| formula | symmetry | method | magnetic moment [μB per formula unit] |
|---|---|---|---|
| rhombohedral TiF₃ | R3̄c | r²SCAN+rVV10 | 1.0 |